Computed values

r2SCAN+rVV10 with HSE06 band edges gives SnSe(100) [Pnma] deposited on AgAlSe₂(101) a valence offset (film less substrate) of 0.39 eV and a conduction offset (film less substrate) of -0.94 eV.
r2SCAN+rVV10 with HSE06 band edges predicts that NdPO₄(001) deposited on Xe(110) (remark: 4f levels left out) has a valence offset (film less substrate) of -0.36 eV and a conduction offset (film less substrate) of 0.19 eV.
r2SCAN+rVV10 with HSE06 band edges predicts that V₂MoO₈(010) deposited on tetragonal BaTiO₃(110) has a valence offset (film less substrate) of 0.16 eV and a conduction offset (film less substrate) of -1.18 eV.
r2SCAN+rVV10 with HSE06 band edges predicts that CuBSe₂(101) deposited on Ba₃V₂O₈(011̄2) has a valence offset (film less substrate) of 3.02 eV and a conduction offset (film less substrate) of 0.0258 eV.
r2SCAN+rVV10 with HSE06 band edges predicts that cubic CdS(110) deposited on LaScO₃(001) has a valence offset (film less substrate) of 0.82 eV and a conduction offset (film less substrate) of -2.91 eV.
r2SCAN+rVV10 with HSE06 band edges gives SnSb₂Te₄(0001) deposited on Te(101̄0) a valence offset (film less substrate) of -0.05 eV and a conduction offset (film less substrate) of -0.24 eV.
r2SCAN+rVV10 with HSE06 band edges predicts that Si₂CN₄(100) deposited on cubic C(110) has a valence offset (film less substrate) of -1.30 eV.
r2SCAN+rVV10 with HSE06 band edges predicts that R-3c AlF3(0001) on P-1 In4Sn3O12(001) has a valence offset (film less substrate) of -2.90 eV and a conduction offset (film less substrate) of 5.07 eV.
r2SCAN+rVV10 with HSE06 band edges gives R-3c IrF3(0001) on R-3c InF3(0001) a valence offset (film less substrate) of 4.26 eV and a conduction offset (film less substrate) of 1.05 eV.
HSE06 gives ZnTe(110) deposited on CdZnTe₂(112) [zincblende (110)] (remark: not checked against measurements) a valence offset (film less substrate) of -0.01 eV and a conduction offset (film less substrate) of 0.49 eV.
r2SCAN+rVV10 with HSE06 band edges predicts that MgF₂(110) deposited on TmNiSb(110), fit 2 (remark: 4f levels left out) has a valence offset (film less substrate) of -7.45 eV and a conduction offset (film less substrate) of 1.80 eV.
r2SCAN+rVV10 with HSE06 band edges predicts that P-3m1 BaMg2As2(10-11) on Pnma ScAlO3(001) has a valence offset (film less substrate) of 3.39 eV and a conduction offset (film less substrate) of -1.58 eV.